Simulation summary

## KScPo2 [P6_3/mmc]
vdW-DF-C09 results
unit cell volume: 271.6 Å³
number of atoms in the cell: 8
volume per atom: 33.95 Å³

## Na2S3 [Cmc2_1]
PBEsol results
unit-cell volume: 410.4 Å³
number of formula units Z: 4
volume per atom: 20.52 Å³

## TlI-type AgCl
r²SCAN results
unit cell volume: 163.3 Å³
number of atoms in the cell: 8

## ReO3-type WO3
PET-MAD-S 1.6 (machine-learned potential) results
unit-cell volume (4 atoms): 54.67 Å³
volume per atom: 13.67 Å³

## CdIn2GeO6 [R-3]
TM results
volume of the unit cell (hexagonal axes, 30 atoms): 367.0 Å³

## Rh4InSn6 [I-42m]
r²SCAN+SOC results
volume of the conventional unit cell (22 atoms): 463.0 Å³

## YBiCu2Te4 [P2/m]
MACE-MPA-0+D3(BJ) (machine-learned potential) results
unit cell volume: 217.8 Å³
number of atoms in the cell: 8

## BeCd2HgTe4 [I-42m]
rMS-RPBEl results
unit cell volume (16 atoms): 511.2 Å³

## Ba2ZrTiO6 [Fm-3m]
LDA results
volume of the conventional unit cell: 529.7 Å³
number of atoms in the cell: 40

## Zr3Pt2PdAlIn2 [Amm2]
MS-B86bl results
volume of the unit cell (18 atoms): 339.2 Å³
volume per atom: 18.84 Å³

## GdNiAl4 [Cmcm]
r²SCAN results
unit cell volume: 412.6 Å³
number of formula units Z: 4

## IrCu2 [P-3m1]
optB88-vdW results
volume of the unit cell: 39.32 Å³
number of formula units Z: 1

## SnMoSe4 [P2/m]
r²SCAN+rVV10 results
unit cell volume: 142.7 Å³
number of atoms in the cell: 6

## Ti3BeB5 [Pmma]
r²SCAN results
volume of the conventional unit cell (Z = 2): 160.7 Å³

## TaNb2VO10 [Pm]
SevenNet-0 (machine-learned potential) results
conventional cell volume: 193.9 Å³
number of atoms in the cell: 14

## V2WTiO8 [Pm]
CHGNet 0.3.0 (machine-learned potential) results
unit cell volume: 132.7 Å³
number of formula units Z: 1

## FeNi2Te [Cmcm]
r²SCAN results
volume of the unit cell (16 atoms): 244.3 Å³

## Fe3Co3Ni2 [Immm]
PBEsol results
cell volume (Z = 2): 173.4 Å³

## rock-salt ScS [Fm-3m]
r²SCAN results
conventional cell volume: 141.4 Å³
number of formula units Z: 4

## delta-TiH2 [Fm-3m]
r²SCAN0 results
cell volume (12 atoms): 83.52 Å³
volume per atom: 6.960 Å³

## NbSTe [Cm]
r²SCAN+rVV10 results
cell volume V: 571.8 Å³
number of atoms in the cell: 24

## Ca2Ga6SiGe [Amm2]
PBEsol results
unit cell volume: 395.7 Å³
number of atoms in the cell: 20

## nitratine (NaNO3)
r²SCAN results
cell volume V (hexagonal axes): 365.7 Å³
number of formula units Z: 6
volume per atom: 12.19 Å³

## Sc3N2 [R-3m]
N12 results
conventional cell volume (hexagonal axes): 207.0 Å³
number of atoms in the cell: 15

## orthorhombic LaInO3 [Pnma]
PBEsol results
conventional cell volume: 278.3 Å³
number of formula units Z: 4

## ordered In0.8Al0.2As [I-4m2]
PET-OMAD-S (machine-learned potential) results
unit cell volume: 542.0 Å³
number of atoms in the cell: 20
volume per atom: 27.10 Å³

## KPdF3 [Pnma]
r²SCAN results
volume of the unit cell (Z = 4): 306.2 Å³

## CaNpO4 [Cmmm]
r²SCAN+U results
unit cell volume: 174.7 Å³
number of atoms in the cell: 12

## Ti6Ga2O [P-3m1]
HSE06 results
unit cell volume (9 atoms): 131.2 Å³

## Ag2Se [Cmcm]
r²SCAN results
unit cell volume (Z = 4): 230.9 Å³

## Cs2TaBr6 [Fm-3m]
r²SCAN results
unit cell volume (36 atoms): 1275 Å³

## SiI [P63/mmc]
vdW-DF3-opt2 results
cell volume V: 259.1 Å³
number of atoms in the cell: 8